- SiO2 (Pnnm, no. 58): r2SCAN mean Bader charge (Si) 3.37 e, mean Bader charge (O) -1.68 e
- Fe2TiO4 (C2/c, no. 15): r²SCAN+U net magnetic moment 0.00 μB/atom; vs lab value: Fe2TiO4 (spinel, Fd-3m): saturation moment per atom = 0.0514 μB
- Cd2Sn2AsSb3 (C2, no. 5), -2.25% biaxial strain in (100), no Poisson relaxation: SG4 energy relative to the unstrained cell 11.34 meV/atom, mean in-plane stress, positive in tension -2.492 GPa
- TaF5 (Pnma, no. 62): r²SCAN+rVV10 isochoric specific heat at 298 K 0.437 J/(g K)
- BaNi7Al4Ti2O18 (P-1), temperature: 300: r²SCAN+U (remark: without scattering by spins) lattice thermal conductivity in its best direction at 300 K by the Boltzmann equation in r2SCAN+U 4.51 W/(m K), mean lattice thermal conductivity with one isotope of each element at 300 K by the Boltzmann equation in r2SCAN+U 4.15 W/(m K), lattice thermal conductivity along a at 300 K by the Boltzmann equation in r2SCAN+U 4.37 W/(m K), lattice thermal conductivity along b at 300 K by the Boltzmann equation in r2SCAN+U 4.02 W/(m K), lattice thermal conductivity along c at 300 K by the Boltzmann equation in r2SCAN+U 4.11 W/(m K)
- WCo7 (Fm-3m, no. 225): r2SCAN log moment slope with log volume 0.91, hydrostatic bulk modulus 240 GPa
- Cu2HgZrSe2Te2 (Fmm2, no. 42), +2% biaxial strain in (100), no Poisson relaxation: HSE06 computed band gap 0.96 eV
- ZnCr(BO3)2 (R-3, no. 148): r²SCAN + spin-orbit coupling orbital moments (spins along c, Cr) -0.022 μB, orbital moments (spins along a, Cr) -0.039 μB
- LiPaPN (P4/nmm, no. 129): r²SCAN shifted to the HSE06 gap computed onset above band gap 0.28 eV, onset of direct absorption at 10 per μm 1.66 eV, direct absorption at 589 nm 39 per μm, efficiency of an ideal solar cell 0.5 μm thick by direct absorption 13.5 %
- La5Ru2Sb (I4/mcm): r2SCAN states at the Fermi level per eV per atom of its element (La 5d) 0.90, states at the Fermi level per eV per atom of its element (La 4f) 0.093, states at the Fermi level per eV per atom of its element (Ru 4d) 0.42, states at the Fermi level per eV per atom of its element (Sb 5s) 0.026, states at the Fermi level per eV per atom of its element (Sb 5p) 0.17
- CdSb2 (I4_122, no. 98), at 600 kelvin: r²SCAN+rVV10 lattice thermal conductivity 0.84 W/(m K), isotopically pure lattice thermal conductivity 0.85 W/(m K), lattice thermal conductivity in 100 nm grains 0.67 W/(m K), lattice thermal diffusivity 0.64 mm²/s, isochoric heat capacity 1.31 MJ/(m³ K), heat capacity weighted anharmonic linewidth percent of frequency 7.0
- Ag3NbO4 (Pmn2_1, no. 31): r2SCAN nearest neighbours (Nb–O) 1.82 Å, nearest neighbours (Ag–O) 2.12 Å
- LaNb8O14 (Pbam, no. 55), (110) surface: the study of adsorption in HSE06+D4 (starting from r²SCAN's structures) adsorption energy of H by HSE06+D4 -1.08 eV
- P4_2/mnm SnO2(100)/Fm-3m BaTe(100): r²SCAN+rVV10 with HSE06 band edges valence offset (film less substrate) -2.24 eV, conduction offset (film less substrate) -1.44 eV
- CrPtZn2 (Fm-3m, no. 225): r2SCAN net magnetic moment 0.00 μB/atom
- Nd2MnPdO6 (P2_1/c, no. 14): r²SCAN+U density 7.34 g/cm³, energy above competing phases 52 meV/atom